Computed values

hexagonal AlCuCo2 (space group P-6m2) by EAM (force field) -> volume of the unit cell 49.68 Å³, number of atoms in the cell 4